VWRu₂Ni₄Si₁₀ in C2 by GGA-PBEsol => unit cell volume (Z = 2) 500.8 Å³
W₂MoTc in Fm3̄m by GGA-PBEsol => unit cell volume (16 atoms) 243.0 Å³
Ru2GeSi in P21 by vdW-DF3-opt1 => unit cell volume 109.5 Å³, number of atoms in the cell 8
Co2AlB2 in Cmmm by r²SCAN => unit cell volume 88.30 Å³, number of atoms in the cell 10
PbZrO3 in P21/c by r²SCAN => unit cell volume 300.3 Å³, number of formula units Z 4
CsCl-type TaRu by MACE-MPA-0 (machine-learned potential) => unit cell volume (2 atoms) 31.79 Å³, volume per atom 15.89 Å³
ordered Ge₀.₁₂₅Si₀.₈₇₅ in I4̄2m by GFN1-xTB (tight binding) => unit cell volume (16 atoms) 356.6 Å³
CdAuF7 in P-1 by r²SCAN => unit cell volume 232.6 Å³, number of formula units Z 2
CsUF₆ (caesium hexafluorouranate(V)) in R3̄ by SOGGA => unit cell volume (hexagonal axes, 24 atoms) 466.1 Å³
Rb₅AsSe₄Cl₂ in Amm2 by r2SCAN+rVV10 => unit cell volume 880.8 Å³, number of atoms in the cell 24
La3LuW6O24 in P1 by r²SCAN => unit cell volume (34 atoms) 498.6 Å³
Lu₂O₂Te in P3̄m1 by MACE-MPA-0 (machine-learned potential) => unit cell volume 88.52 Å³, number of atoms in the cell 5
KLi₂Mn₆O₁₂ in P3̄ by PBE+U => unit cell volume (21 atoms) 220.1 Å³
Ga₁₉SbAs₂₀ in I4̄ by r2SCANh => unit cell volume (80 atoms) 1850 Å³
Yb2AgRu3Si4 in C222 by r²SCAN => unit cell volume (Z = 2) 337.2 Å³
C15 TaCo₂ in Fd3̄m by GGA-PBEsol => unit cell volume 293.2 Å³, number of formula units Z 8
Cd₃Ga₂S₆ in R3 by r2SCAN+rVV10 => unit cell volume (hexagonal axes) 791.3 Å³, number of formula units Z 3
AlNH₂ in Cm by PET-MAD-S 1.6+D3(BJ) (machine-learned potential) => unit cell volume (8 atoms) 79.87 Å³, volume per atom 9.983 Å³
Ge6SSe2Te3 in C2 by GGA-PBE => unit cell volume 615.6 Å³, number of formula units Z 2, volume per atom 25.65 Å³
Ba2ZrSnO6 in Fm-3m by MACE-MPA-0 (machine-learned potential) => unit cell volume (Z = 4) 600.0 Å³
Ca2ReO4 in I4/mmm by r²SCAN => unit cell volume 181.0 Å³, number of atoms in the cell 14
CsSc₂OTeSe in P4mm by r²SCAN => unit cell volume 156.4 Å³, number of atoms in the cell 6, volume per atom 26.07 Å³
Sc₂GeI₂ in R3̄m by rev-vdW-DF2 => unit cell volume (hexagonal axes) 418.6 Å³, number of formula units Z 3, volume per atom 27.90 Å³
L10 iron palladium in P4/mmm by MACE-MPA-0 (machine-learned potential) => unit cell volume 28.05 Å³, number of atoms in the cell 2